{"formula": "Y3As2S", "sg": "Immm, orthorhombic", "xc": "DFT-r2SCAN", "temperature coefficient of resistance (TCR) at 300 K [% per K]": 0.37, "electrical resistivity at 77 K [micro-ohm cm]": 2.2, "8 nm wire resistivity at 300 K along the best of three axes [micro-ohm cm]": 33, "current-weighted carrier mean free path ℓ (300 K) [nm]": 13, "transport relaxation time τtr (Drude model, 300 K) [fs]": 16, "electronic thermal conductivity LσT at 300 K (Wiedemann–Franz) [W m⁻¹ K⁻¹]": 44}
{"formula": "L1₀-ordered AuAg", "xc": "DFT-r2SCAN", "temperature coefficient of resistance (TCR) at 300 K [% per K]": 0.34, "electrical resistivity at 77 K [micro-ohm cm]": 0.56, "8 nm wire resistivity at 300 K along the best of three axes [micro-ohm cm]": 11, "current-weighted carrier mean free path ℓ (300 K) [nm]": 36, "transport relaxation time τtr (Drude model, 300 K) [fs]": 24, "electronic thermal conductivity LσT at 300 K (Wiedemann–Franz) [W m⁻¹ K⁻¹]": 270}
{"formula": "Zn9Mg2Ca", "sg": "R-3m, rhombohedral", "xc": "DFT-r2SCAN", "temperature coefficient of resistance (TCR) at 300 K [% per K]": 0.36, "electrical resistivity at 77 K [micro-ohm cm]": 2.5, "8 nm wire resistivity at 300 K along the best of three axes [micro-ohm cm]": 31, "current-weighted carrier mean free path ℓ (300 K) [nm]": 11, "transport relaxation time τtr (Drude model, 300 K) [fs]": 12, "electronic thermal conductivity LσT at 300 K (Wiedemann–Franz) [W m⁻¹ K⁻¹]": 49}
{"formula": "MoPd4", "sg": "I4/m", "xc": "DFT-r2SCAN", "temperature coefficient of resistance (TCR) at 300 K [% per K]": 0.36, "electrical resistivity at 77 K [micro-ohm cm]": 3.8, "8 nm wire resistivity at 300 K along the best of three axes [micro-ohm cm]": 39, "current-weighted carrier mean free path ℓ (300 K) [nm]": 5.2, "transport relaxation time τtr (Drude model, 300 K) [fs]": 11, "electronic thermal conductivity LσT at 300 K (Wiedemann–Franz) [W m⁻¹ K⁻¹]": 29}
{"formula": "Cu2TbLiP2", "sg": "P-3m1, trigonal", "xc": "DFT-r2SCAN", "temperature coefficient of resistance (TCR) at 300 K [% per K]": 0.37, "electrical resistivity at 77 K [micro-ohm cm]": 5.8, "8 nm wire resistivity at 300 K along the best of three axes [micro-ohm cm]": 140, "current-weighted carrier mean free path ℓ (300 K) [nm]": 24, "transport relaxation time τtr (Drude model, 300 K) [fs]": 34, "electronic thermal conductivity LσT at 300 K (Wiedemann–Franz) [W m⁻¹ K⁻¹]": 20}
{"formula": "Zn2Sm", "sg": "Imma, orthorhombic", "xc": "DFT-r2SCAN", "temperature coefficient of resistance (TCR) at 300 K [% per K]": 0.35, "electrical resistivity at 77 K [micro-ohm cm]": 11, "8 nm wire resistivity at 300 K along the best of three axes [micro-ohm cm]": 62, "current-weighted carrier mean free path ℓ (300 K) [nm]": 2.8, "transport relaxation time τtr (Drude model, 300 K) [fs]": 5.7, "electronic thermal conductivity LσT at 300 K (Wiedemann–Franz) [W m⁻¹ K⁻¹]": 13}